{"compound": "Ac₂Si₂O₇", "space_group": "P2₁/c", "system": "(101̄) face", "method": "r2SCAN", "surface energy [J/m²]": 0.7}
{"compound": "dipotassium oxide", "system": "two-dimensional crystal", "method": "PBEsol", "lowest zone-center optical phonon frequency (negative if imaginary) [cm⁻¹]": 130.1}
{"compound": "NbRuSb half-Heusler", "method": "r2SCAN shifted to the HSE06 gap", "α_dir(589 nm) [per μm]": 0.00, "ideal PCE at 0.5 μm absorber thickness (direct transitions only) [%]": 5.3}
{"compound": "Sr₂MgRh₄P₃", "space_group": "P4̄m2", "method": "r2SCAN", "optical absorption per unit volume of a small spherical particle in water between 400 and 700 nm [μm²/μm³]": 20, "optical absorption per unit volume of a small spherical particle in water between 700 and 1350 nm [μm²/μm³]": 5.8}